Formula; Space group; System; Functional; Result
L10 TaIr; -; -; HSE12s; lowest ω_opt(Γ) (< 0 if imaginary) 127.4 cm⁻¹
Ba2SrCaS4; P2/m; -; DFT (PBEsol); "lowest ω_opt(Γ) (< 0 if imaginary) 68.79 cm⁻¹; average electronic part of the relative permittivity 5.088; directionally averaged long-wavelength refractive index 2.256"
RbAgGe2; P4/mmm; -; DFT (PBEsol); lowest ω_opt(Γ) (< 0 if imaginary) -33.67 cm⁻¹
chalcopyrite CuGaS2; -; [110] axis strained uniaxially by -3%; HISS+SOC; lowest ω_opt(Γ) (< 0 if imaginary) 84.83 cm⁻¹
BaSrTiS4; #11; -; r2SCAN meta-GGA; "lowest ω_opt(Γ) (< 0 if imaginary) -27.90 cm⁻¹; average electronic part of the relative permittivity 4.771; directionally averaged long-wavelength refractive index 2.184"
Ba3Sr3As2PBr3; #8; under biaxial strain of +2.4% in the (010) plane; DFT (PBEsol); lowest ω_opt(Γ) (< 0 if imaginary) 48.32 cm⁻¹
MnRh2Al3; P4/mmm; +0.75% biaxial strain in the (001) plane; HSE06 hybrid DFT; lowest ω_opt(Γ) (< 0 if imaginary) 109.1 cm⁻¹
CsCl2; #12; -; PET-OMat-S (machine-learned potential); lowest ω_opt(Γ) (< 0 if imaginary) 21.38 cm⁻¹
Ti3IrCo2; #123; -; PET-OMat-S (machine-learned potential); lowest ω_opt(Γ) (< 0 if imaginary) 85.12 cm⁻¹
Hf2ZrSSe5; #156; keeping the Hf2TiSSe5 lattice; r2SCAN+D3(BJ); lowest ω_opt(Γ) (< 0 if imaginary) 21.39 cm⁻¹
Ca2Rh3Pd; #166; -; DFT (PBEsol); lowest ω_opt(Γ) (< 0 if imaginary) 88.98 cm⁻¹
YTi2N3; #139; under an applied pressure of 3 GPa; r2SCAN meta-GGA; lowest ω_opt(Γ) (< 0 if imaginary) 194.2 cm⁻¹